Calculated properties

When Mg3HgTe4 (space group I-42m) is calculated with r2SCAN+rVV10, the cell volume is 538.9 Å³ and the number of formula units Z is 2.
When Mg₃Zn₃Se₄Te₂ (space group #156) is calculated with HSE06, the cell volume V (Z = 1) is 321.2 Å³.
We ran PBEsol on In₆AlGaPtO₈ (space group #216) and found that its volume of the unit cell (Z = 4) is 995.5 Å³.
When intermetallic AlNbRu₂ (space group #123) is calculated with LDA, the unit-cell volume is 56.59 Å³ and the number of formula units Z is 1.
When wurtzite SiGe (space group P63mc) is calculated with PET-MAD-S 1.6 (machine-learned potential), the unit cell volume is 85.63 Å³ and the number of formula units Z is 2.
We ran PET-OMat-S (machine-learned potential) on ordered WPd₆In₀.₅Ga₀.₅ (space group #139) and found that its conventional cell volume is 495.7 Å³ and its number of atoms in the cell is 32.
We ran PBEsol on ZrTaNbVC4 (space group R3m) and found that its cell volume (hexagonal axes, 24 atoms) is 259.8 Å³.
When intermetallic FeCo₄Ni (space group #174) is calculated with r2SCAN, the conventional cell volume is 64.80 Å³ and the number of formula units Z is 1.
When Ag₃PS₄ (space group #5) is calculated with r2SCAN+rVV10, the cell volume is 332.6 Å³ and the number of formula units Z is 2.
When TaMo₂SnSe₆S₂ (space group #187) is calculated with PBE+D3(BJ), the unit cell volume is 246.7 Å³, the number of atoms in the cell is 12 and the volume per atom is 20.56 Å³.
When ordered Hf₀.₅Ti₁.₅VN₃ (space group #25) is calculated with LDA, the unit cell volume is 111.2 Å³ and the number of atoms in the cell is 12.
We ran HSE06 on Mg₂GaSbN₄ (space group #31) and found that its unit-cell volume (16 atoms) is 204.5 Å³ and its volume per atom is 12.78 Å³.
We ran CHGNet 0.3.0 (machine-learned potential) on L12 Ag₃Mg (space group #221) and found that its unit cell volume is 72.54 Å³, its number of formula units Z is 1 and its volume per atom is 18.13 Å³.
We ran PBEsol on CaAlBr₆ (calcium aluminum bromide) (space group #225) and found that its unit cell volume (32 atoms) is 1191 Å³.
When RaSrCu₂O₄ (radium strontium copper oxide) (space group #123) is calculated with r2SCAN+U, the cell volume V (Z = 1) is 116.9 Å³.
When Ge₃C (space group #156) is calculated with PET-OMat-S (machine-learned potential), the conventional cell volume (Z = 1) is 70.27 Å³.
When intermetallic Ti₂Ga (space group #194) is calculated with PET-OMat-S (machine-learned potential), the volume of the unit cell (6 atoms) is 97.22 Å³.
When HfTiNi₂Si₈ (hafnium titanium nickel silicide) (space group #10) is calculated with HSE06, the volume of the conventional unit cell is 179.1 Å³ and the number of formula units Z is 1.
When intermetallic MgCu₅ (space group #191) is calculated with HSE06, the cell volume V (6 atoms) is 85.21 Å³.
When intermetallic VPd₃ (space group #194) is calculated with r2SCAN, the unit cell volume (Z = 2) is 116.2 Å³.
We ran r2SCAN on intermetallic MoFeAl₄ (space group #181) and found that its unit cell volume is 259.9 Å³, its number of formula units Z is 3 and its volume per atom is 14.44 Å³.
We ran PBE on CoPd₃Si₈ (cobalt palladium silicide) (space group #166) and found that its conventional cell volume (hexagonal axes, 36 atoms) is 552.3 Å³.
When LiTaIrAl (space group F-43m) is calculated with PET-OMat-S+D3(BJ) (machine-learned potential), the unit cell volume (Z = 4) is 226.3 Å³.
When K₂TlInO₄ (potassium thallium indium oxide) (space group #10) is calculated with r2SCAN, the cell volume (8 atoms) is 120.7 Å³.
We ran GFN1-xTB (tight binding) on In2PAs (space group P3m1) and found that its unit-cell volume is 109.0 Å³ and its number of atoms in the cell is 4.
When MoSSe (space group #44) is calculated with PBE+D3(BJ), the conventional cell volume (Z = 8) is 444.4 Å³.
When Sr₃Ca₅N₄F₄ (space group #8) is calculated with HSE06, the cell volume is 544.4 Å³, the number of formula units Z is 2 and the volume per atom is 17.01 Å³.
We ran r2SCAN on V₂MoSi (vanadium molybdenum silicide) (space group #40) and found that its conventional cell volume is 213.6 Å³ and its number of formula units Z is 4.
We ran r2SCAN on zircon-type ScVO₄ and found that its volume of the unit cell is 281.0 Å³ and its number of atoms in the cell is 24.
When ScRu2As2 (space group I4/mmm) is calculated with OFR2, the volume of the conventional unit cell is 165.7 Å³ and the number of formula units Z is 2.
We ran MACE-MPA-0 (machine-learned potential) on intermetallic Cu₂MnGa (space group #225) and found that its unit cell volume is 215.2 Å³ and its number of formula units Z is 4.
We ran r2SCAN on Sr₁₄Al₈As₃ (strontium aluminum arsenide) (space group #148) and found that its cell volume V (hexagonal axes, 150 atoms) is 4899 Å³.